First-principles data

Crystal  Symmetry  Case  experiment  Method  Computed energy band gap [eV]
Y3Cu2Al(110) surface  P4/mmm, tetragonal  4.9 Å film  -  DFT-HSE06  0.00
Na3La2YS6  C2/m, monoclinic  -  -  DFT-HSE06  3.36
Yb2ScTaO6  P21/c  -  -  DD-RSH-CAM with spin-orbit coupling  2.32
SiO2 (silicon(IV) oxide)  P21/c, monoclinic  +0.75% biaxial strain in the (100) plane  unstrained SiO2 (hexagonal, P3121): band gap = 8.9 eV (direct)  DD-r2SCANH  10.54
Sr2Zn3  P-3m1, trigonal  -  -  HSEsol+SOC  0.00
Ba3Bi2TeO9  P-3c1, trigonal  on the r2SCAN structure  -  G₀W₀@PBE  3.41
chalcopyrite ZnGeP2  I-42d  -  band gap = 2.1 eV (single crystal, 300 K)  GW (G₀W₀@r2SCAN)  1.96
In10Sn6S21  P1  -  -  DFT-HSE06  1.31
Fe3NiIr2  Cmmm  -  -  DFT-HSE06  0.00
NiZnP  Pnma  -  -  r2SCAN+rVV10  0.00
CuAsO2  C2, monoclinic  -  -  DFT-r2SCAN  2.21
Pd4Ni  R-3m  no spin  -  BEEF-vdW  0.00
α-manganese(II) molybdate  C2/m, monoclinic  -  -  r2SCAN+U  2.66
NbSn2(100) surface  I4/mmm, tetragonal  3.6 Å film  bulk NbSn2 (Fddd): band gap = 0 eV (a metal, no gap)  HSEsol  0.00
Rb4Ac3BiS8  R-3m, rhombohedral  -  -  DFT-HSE06  3.47
Ca2LaRh2  Immm, orthorhombic  -  -  DFT-r2SCAN  0.00
Ni4O(PO4)2  P21/c, monoclinic  -  -  DFT-HSE06  4.36
NaBS2 (sodium metathioborate)  R-3c, rhombohedral  -  -  DFT-HSE06  3.40
Fr2AuCl5  P4/mmm, tetragonal  on the lattice of Fr2CuCl5  -  DFT-HSE06  0.00
C8H18N2NiP2S2  P21/c  -  -  DFT-HSE06  4.04
Cs2BrClF8  Immm, orthorhombic  -  -  DFT-HSE06  5.21
CaAgCdO3  P-1  -  -  DFT-HSE06  0.69
CrPt2Ni  P4/mmm  -  -  PBEsol+DMFT  0.00
Sr8Rh3TaO16  I-4, tetragonal  -  -  DFT-HSE06  0.36